Calculated properties

Na8VP4 (Fd-3m) by DFT-PBE → conventional cell volume (Z = 8) 2414 Å³
orthorhombic PtAu (Pmma) by EAM (force field) → conventional cell volume (Z = 2) 64.12 Å³
hexagonal Hf3O (P6322) by DFT-r2SCAN → conventional cell volume 137.0 Å³, number of atoms in the cell 8
orthorhombic LaCrMoN4 (Imm2) by DFT-r2SCAN → conventional cell volume 343.8 Å³, number of formula units Z 4, volume per atom 12.28 Å³
rhombohedral LuTaC2 (R-3m) by DFT (LDA) → conventional cell volume (hexagonal axes, Z = 3) 143.8 Å³
tetragonal SrPd2Si2 (I4/mmm) by DFT-PBEsol → conventional cell volume 181.2 Å³, number of atoms in the cell 10
orthorhombic ZrMoN2 (Pmmn) by DFT-r2SCAN → conventional cell volume (Z = 2) 88.04 Å³
tetragonal MnCoS (P42/mmc) by DFT-PBEsol → conventional cell volume 78.84 Å³, number of formula units Z 2
BiCu4AsI4 (R3m) by HSE06+D3 → conventional cell volume (hexagonal axes, Z = 3) 774.9 Å³
rhombohedral MgHf2C (R-3m) by DFT-HSE06 → conventional cell volume (hexagonal axes) 217.3 Å³, number of atoms in the cell 12
AgHgVO4 (Pnma) by DFT-r2SCAN → conventional cell volume (28 atoms) 398.7 Å³, volume per atom 14.24 Å³
MgGa2Se4 (P-42m) by HISS → conventional cell volume (Z = 1) 176.1 Å³
tetragonal Ti2Au3 (I4/mmm) by DFT-PBEsol → conventional cell volume 165.4 Å³, number of formula units Z 2
NaAgCuF4 (Pc) by SevenNet-l3i5 (machine-learned potential) → conventional cell volume 192.6 Å³, number of formula units Z 2
tetragonal Li4WO4 (I4/m) by DFT-PBE → conventional cell volume (18 atoms) 190.9 Å³
monoclinic SmNbO4 (C2/c) by PBE+D3 → conventional cell volume 311.3 Å³, number of atoms in the cell 24
LiIrBe2 (Fm-3m) by r2SCAN+rVV10 → conventional cell volume (16 atoms) 162.9 Å³
4H-SiC (P63mc) by MACE-MPA-0 (machine-learned potential) → conventional cell volume 84.64 Å³, number of formula units Z 4
hexagonal ZrWN2 (P-6m2) by DFT-PBEsol → conventional cell volume 43.90 Å³, number of formula units Z 1
rhombohedral Hf2RhAl3 (R-3m) by MACE-MPA-0 (machine-learned potential) → conventional cell volume (hexagonal axes) 303.5 Å³, number of formula units Z 3
orthorhombic KAg2BS3 (Pmmn) by r2SCAN+rVV10 → conventional cell volume (14 atoms) 295.1 Å³
trigonal PbBiTe4 (P-3m1) by r2SCAN+rVV10 → conventional cell volume 411.2 Å³, number of atoms in the cell 12, volume per atom 34.27 Å³
Cs2N2F (C2/m) by DFT-r2SCAN → conventional cell volume (10 atoms) 258.4 Å³
cubic Pb3CdTe4 (P-43m) by SevenNet-l3i5 (machine-learned potential) → conventional cell volume (8 atoms) 366.3 Å³, volume per atom 45.79 Å³